formula & space group & case & functional & remark & result \\
\hline
trigonal Mn3Nb6O11 & P-3m1, #164 & - & r2SCAN+U & - & energy separation to the next valence band of the same spin 0.00 eV \\
trigonal Fe5Si & P-3m1, #164 & - & WC & doubtful: it includes the strain energy of another functional's geometry & enthalpy of formation -0.2 eV per atom \\
MgTiSn4 & I4/mcm & - & r2SCAN meta-GGA & - & absolute value of the nuclear quadrupole coupling constant of titanium 13.2 MHz; highest nuclear quadrupole resonance frequency of titanium 2.83 MHz; tin electric field gradient (Vzz) -22.0 ×10²¹ V/m²; Sn quadrupolar asymmetry parameter ηQ 0.36 \\
monoclinic Hg2CdGeF6 & C2/m, #12 & - & r2SCAN+rVV10 & - & number of electrons in occupied 5d states per Hg atom 10; band center ε_5d − E_VBM of occupied Hg states -4.53 eV; number of electrons in occupied 4d states per Cd atom 10; band center ε_4d − E_VBM of occupied Cd states -7.34 eV; number of electrons in occupied 4s states per Ge atom 0.5; band center ε_4s − E_VBM of occupied Ge states -9.28 eV \\
rhombohedral Fe3Ni & R-3m, #166 & (0001) surface plane, thickness t = 6.5 Å & HSE06 hybrid DFT & - & net magnetization 2.5 μB/atom \\
Ca2RhNbO6 & P21/c & - & r2SCAN meta-GGA & - & enthalpy of formation -2.7 eV per atom \\
tetragonal MnCu4Al5 & P4/mmm, #123 & -1.5% isotropic strain within the (100) plane & DFT (PBEsol) & - & lattice parameter c 14.26 Å; volumetric mass density 5.845 g/cc; mean distance to the closest neighbouring atom 2.522 Å; shortest Cu nearest-neighbour distance 2.534 Å; distance from copper to the furthest atom in its first coordination sphere 3.027 Å; relative change in the (100) interplanar spacing 2.051 % \\
tetragonal SrAu8Al4 & I4/mmm, #139 & - & r2SCAN meta-GGA & - & distance between the nearest gold and aluminum atoms 2.69 Å; distance between the nearest strontium and gold atoms 3.03 Å \\